DFT results

We ran r²SCAN+rVV10 on NaCuZn2Cl6 in C2/c and found that its formation energy per atom is -1.38 eV/atom.